r2SCAN predicts that MnCo2Ga3 (P4/mmm) has a unit cell volume of 74.40 Å³, a number of formula units Z of 1 and a volume per atom of 12.40 Å³.

HSE06 predicts that CsNa2NbSe4 (I-42m) has a unit cell volume (16 atoms) of 540.5 Å³.

MACE-MPA-0 (machine-learned potential) gives ZnIn$_2$Te$_2$Se$_2$ (C2) a unit cell volume of 447.8 Å³ and a number of formula units Z of 2.

r2SCAN+rVV10 predicts that AcGaN (R-3m) has a unit cell volume (hexagonal axes, Z = 6) of 376.0 Å³ and a volume per atom of 20.89 Å³.

PBEsol predicts that RbK3Na2Li2Te4 (Fmm2) has a unit cell volume of 1559 Å³, a number of atoms in the cell of 48 and a volume per atom of 32.49 Å³.

PBE gives Cs2TiTe3 (C2/m) a unit cell volume (24 atoms) of 1171 Å³.

PBE predicts that Hf$_2$Si$_2$SO$_7$ (Cm) has a unit cell volume of 302.8 Å³ and a number of atoms in the cell of 24.

LAK predicts that B2 ruthenium monoaluminide has a unit cell volume (Z = 1) of 27.28 Å³.